{"compound": "monoclinic RhSnTe", "space_group": "P21/c, No. 14", "system": "free carriers (electrons)", "method": "HSE06+SOC", "highest power factor over relaxation time (300 K) [×10¹⁰ W/(m K² s)]": 21, "highest power factor over relaxation time (600 K) [×10¹⁰ W/(m K² s)]": 58, "highest power factor over relaxation time (900 K) [×10¹⁰ W/(m K² s)]": 88}
{"compound": "hexagonal BaTl2", "space_group": "P63/mmc, No. 194", "system": "p-type transport", "method": "r2SCAN+SOC", "remark": "The undoped crystal's own electrons and holes change the coefficient by 10 μV/K or more up to 10²⁰ per cm³ at 300 K, up to 10²⁰ at 600 K and up to 10²¹ at 900 K, and the second set's often at heavier doping and lower temperature too. Those values, of which some even have their sign reversed, hang on the overlap, and on giving electrons and holes the same relaxation time. r2SCAN can close a real gap. HSE06 gives these bands no gap", "highest power factor over relaxation time (300 K) [×10¹⁰ W/(m K² s)]": 1.4, "highest power factor over relaxation time (600 K) [×10¹⁰ W/(m K² s)]": 3.4, "highest power factor over relaxation time (900 K) [×10¹⁰ W/(m K² s)]": 4.3}
{"compound": "orthorhombic BiScO4", "space_group": "Cmmm, No. 65", "system": "p-type transport", "method": "r2SCAN+SOC", "remark": "The undoped crystal's own electrons and holes change the coefficient by 10 μV/K or more up to 10¹⁹ per cm³ at 900 K, and the second set's often at heavier doping and lower temperature too. Those values, of which some even have their sign reversed, hang on the gap, and on giving electrons and holes the same relaxation time. r2SCAN usually makes a gap too narrow. HSE06 gives these bands a gap of 1.80 eV", "highest power factor over relaxation time (300 K) [×10¹⁰ W/(m K² s)]": 5.3, "highest power factor over relaxation time (600 K) [×10¹⁰ W/(m K² s)]": 14, "highest power factor over relaxation time (900 K) [×10¹⁰ W/(m K² s)]": 27}
{"compound": "CsCuS4", "space_group": "P212121", "system": "holes", "method": "HSE06+SOC", "remark": "The holes are so heavy that they may hop rather than move in bands, which the calculation assumes", "highest power factor over relaxation time (300 K) [×10¹⁰ W/(m K² s)]": 8.8, "highest power factor over relaxation time (600 K) [×10¹⁰ W/(m K² s)]": 15, "highest power factor over relaxation time (900 K) [×10¹⁰ W/(m K² s)]": 16}
{"compound": "B4C", "space_group": "Cm", "system": "holes", "method": "HSE06+SOC", "highest power factor over relaxation time (with a coefficient of at least 100 microvolt per K, 300 K) [×10¹⁰ W/(m K² s)]": 3.7, "highest power factor over relaxation time (with a coefficient of at least 100 microvolt per K, 600 K) [×10¹⁰ W/(m K² s)]": 31}
{"compound": "rhombohedral CdGa4As4Se", "space_group": "R3m, No. 160", "system": "free carriers (electrons)", "method": "r2SCAN+SOC", "highest power factor over relaxation time (300 K) [×10¹⁰ W/(m K² s)]": 1.4, "highest power factor over relaxation time (600 K) [×10¹⁰ W/(m K² s)]": 5.0, "highest power factor over relaxation time (900 K) [×10¹⁰ W/(m K² s)]": 13}
{"compound": "tetragonal NaPdPS4", "space_group": "I4/mcm, No. 140", "system": "p-type transport", "method": "r2SCAN+SOC", "remark": "The undoped crystal's own electrons and holes change the coefficient by 10 μV/K or more up to 10¹⁸ per cm³ at 900 K, and the second set's often at heavier doping and lower temperature too. Those values hang on the gap, and on giving electrons and holes the same relaxation time. r2SCAN usually makes a gap too narrow. HSE06 gives these bands a gap of 2.25 eV", "highest power factor over relaxation time (300 K) [×10¹⁰ W/(m K² s)]": 5.4, "highest power factor over relaxation time (600 K) [×10¹⁰ W/(m K² s)]": 16, "highest power factor over relaxation time (900 K) [×10¹⁰ W/(m K² s)]": 23}
{"compound": "tetragonal CdZnSe2", "space_group": "I-42d, No. 122", "system": "free carriers (electrons)", "method": "r2SCAN+SOC", "highest power factor over relaxation time (300 K) [×10¹⁰ W/(m K² s)]": 1.3, "highest power factor over relaxation time (600 K) [×10¹⁰ W/(m K² s)]": 3.6, "highest power factor over relaxation time (900 K) [×10¹⁰ W/(m K² s)]": 6.5}
{"compound": "orthorhombic BaMgH4", "space_group": "Cmcm, No. 63", "system": "free carriers (electrons)", "method": "r2SCAN+SOC", "highest power factor over relaxation time (with a coefficient of at least 100 microvolt per K, 300 K) [×10¹⁰ W/(m K² s)]": 8.5}
{"compound": "Cs2S", "space_group": "Pnma", "system": "holes", "method": "HSE06+SOC", "highest power factor over relaxation time (300 K) [×10¹⁰ W/(m K² s)]": 13, "highest power factor over relaxation time (600 K) [×10¹⁰ W/(m K² s)]": 18, "highest power factor over relaxation time (900 K) [×10¹⁰ W/(m K² s)]": 18}
{"compound": "tetragonal AgGaS2", "system": "free carriers (electrons)", "method": "r2SCAN+SOC", "highest power factor over relaxation time (300 K) [×10¹⁰ W/(m K² s)]": 1.7, "highest power factor over relaxation time (600 K) [×10¹⁰ W/(m K² s)]": 4.6, "highest power factor over relaxation time (900 K) [×10¹⁰ W/(m K² s)]": 8.3}
{"compound": "monoclinic ZnH2C4O4", "space_group": "C2/c, No. 15", "system": "free carriers (electrons)", "method": "HSE06+SOC", "highest power factor over relaxation time (300 K) [×10¹⁰ W/(m K² s)]": 9.5, "highest power factor over relaxation time (600 K) [×10¹⁰ W/(m K² s)]": 14, "highest power factor over relaxation time (900 K) [×10¹⁰ W/(m K² s)]": 16}
{"compound": "monoclinic Tl2CS3", "space_group": "C2/c, No. 15", "system": "free carriers (electrons)", "method": "r2SCAN+SOC", "highest power factor over relaxation time (300 K) [×10¹⁰ W/(m K² s)]": 14, "highest power factor over relaxation time (600 K) [×10¹⁰ W/(m K² s)]": 29, "highest power factor over relaxation time (900 K) [×10¹⁰ W/(m K² s)]": 36}
{"compound": "tetragonal BaYSe2F", "space_group": "P4/mmm, No. 123", "system": "free carriers (electrons)", "method": "HSE06+SOC", "highest power factor over relaxation time (with a coefficient of at least 100 microvolt per K, 600 K) [×10¹⁰ W/(m K² s)]": 9.9, "highest power factor over relaxation time (with a coefficient of at least 100 microvolt per K, 900 K) [×10¹⁰ W/(m K² s)]": 22}
{"compound": "monoclinic SnGe(PO4)2", "space_group": "C2/m, No. 12", "system": "free carriers (electrons)", "method": "r2SCAN+SOC", "highest power factor over relaxation time (300 K) [×10¹⁰ W/(m K² s)]": 21, "highest power factor over relaxation time (600 K) [×10¹⁰ W/(m K² s)]": 39, "highest power factor over relaxation time (900 K) [×10¹⁰ W/(m K² s)]": 45}
{"compound": "tetragonal AgGaTe2", "space_group": "P-4m2, No. 115", "system": "free carriers (electrons)", "method": "HSE06+SOC", "highest power factor over relaxation time (300 K) [×10¹⁰ W/(m K² s)]": 3.8, "highest power factor over relaxation time (600 K) [×10¹⁰ W/(m K² s)]": 13, "highest power factor over relaxation time (900 K) [×10¹⁰ W/(m K² s)]": 28}
{"compound": "monoclinic Ga2Ti2O7", "space_group": "P21/c, No. 14", "system": "p-type transport", "method": "HSE06+SOC", "highest power factor over relaxation time (300 K) [×10¹⁰ W/(m K² s)]": 8.7, "highest power factor over relaxation time (600 K) [×10¹⁰ W/(m K² s)]": 22, "highest power factor over relaxation time (900 K) [×10¹⁰ W/(m K² s)]": 30}
{"compound": "orthorhombic Mg3TiO2(BO3)2", "space_group": "Pmc21, No. 26", "system": "p-type transport", "method": "r2SCAN+SOC", "remark": "The holes are so heavy that they may hop rather than move in bands, which the calculation assumes", "highest power factor over relaxation time (300 K) [×10¹⁰ W/(m K² s)]": 11, "highest power factor over relaxation time (600 K) [×10¹⁰ W/(m K² s)]": 11, "highest power factor over relaxation time (900 K) [×10¹⁰ W/(m K² s)]": 10}
{"compound": "trigonal BaV2O6", "space_group": "P-31m, No. 162", "system": "free carriers (electrons)", "method": "HSE06+SOC", "highest power factor over relaxation time (300 K) [×10¹⁰ W/(m K² s)]": 21, "highest power factor over relaxation time (600 K) [×10¹⁰ W/(m K² s)]": 39, "highest power factor over relaxation time (900 K) [×10¹⁰ W/(m K² s)]": 52}
{"compound": "monoclinic Cu2ZnSiSeS3", "space_group": "Cm, No. 8", "system": "free carriers (electrons)", "method": "r2SCAN+SOC", "highest power factor over relaxation time (with a coefficient of at least 100 microvolt per K, 300 K) [×10¹⁰ W/(m K² s)]": 1.9, "highest power factor over relaxation time (with a coefficient of at least 100 microvolt per K, 600 K) [×10¹⁰ W/(m K² s)]": 7.6}
{"compound": "YScIn2O6", "space_group": "R3", "system": "electrons", "method": "HSE06+SOC", "highest power factor over relaxation time (300 K) [×10¹⁰ W/(m K² s)]": 2.6, "highest power factor over relaxation time (600 K) [×10¹⁰ W/(m K² s)]": 7.1, "highest power factor over relaxation time (900 K) [×10¹⁰ W/(m K² s)]": 13}
{"compound": "orthorhombic ZnSeO3", "space_group": "Pnma, No. 62", "system": "free carriers (electrons)", "method": "HSE06+SOC", "highest power factor over relaxation time (300 K) [×10¹⁰ W/(m K² s)]": 16, "highest power factor over relaxation time (600 K) [×10¹⁰ W/(m K² s)]": 41, "highest power factor over relaxation time (900 K) [×10¹⁰ W/(m K² s)]": 62}
{"compound": "tetragonal Zn2GeSiN4", "space_group": "I-42m, No. 121", "system": "free carriers (electrons)", "method": "HSE06+SOC", "highest power factor over relaxation time (300 K) [×10¹⁰ W/(m K² s)]": 2.2, "highest power factor over relaxation time (600 K) [×10¹⁰ W/(m K² s)]": 6.1, "highest power factor over relaxation time (900 K) [×10¹⁰ W/(m K² s)]": 11}
{"compound": "tetragonal Sn3O4", "space_group": "P42/mbc, No. 135", "system": "p-type transport", "method": "r2SCAN+SOC", "highest power factor over relaxation time (300 K) [×10¹⁰ W/(m K² s)]": 14, "highest power factor over relaxation time (600 K) [×10¹⁰ W/(m K² s)]": 29, "highest power factor over relaxation time (900 K) [×10¹⁰ W/(m K² s)]": 37}